| formula | space group | method | atomic volume [Å³ per atom] |
|---|---|---|---|
| AlGa$_{2}$Ni$_{2}$ | P-3m1 | DFT (PBEsol) | 13.4 |